{"compound": "niobium tin carbide MAX phase", "space_group": "P63/mmc", "method": "DFT (PBE)", "calculated electronic band gap [eV]": 0.0, "observed": "band gap = 0 eV (a metal, no gap)"}
{"compound": "Br6SnSr5", "space_group": "C2/m", "method": "r2SCAN+rVV10", "calculated electronic band gap [eV]": 0.3}